When CaGeN2 [I-42d] is calculated with r²SCAN, the cell volume V (Z = 4) is 210.7 Å³.